Calculated properties

* Ir2CoLa8 (space group C2/m): DFT-r2SCAN elastic constant (C11) 60.2 GPa, elastic constant (C12) 36.6 GPa, elastic constant (C13) 27.2 GPa, elastic constant (C22) 70.5 GPa, elastic constant (C23) 27.5 GPa, elastic constant (C33) 54.4 GPa
* Al2Ga2YLa (space group P-3m1), neutral missing Al atom (v(Al)), 24-atom cell, from the pure elements: DFT-HSE06 (remark: doubtful: it includes the strain energy of another functional's geometry) formation energy 1.8 eV
* Mo6VTa (space group P4/mmm): DFT-r2SCAN mean interband ε2 from 800 to 2500 nm 36
* KIO3 (space group R3c): r2SCAN shifted to the HSE06 gap refractive index at long wavelengths 1.87, electronic permittivity 3.48, refractive index at 589 nm 1.92, birefringence at long wavelengths 0.189, birefringence at 589 nm 0.214, Abbe number 23 [experimental value: KIO3 (triclinic, P1): refractive index 1.8343 (single crystal, at 589 nm, greatest principal value, 298 K)]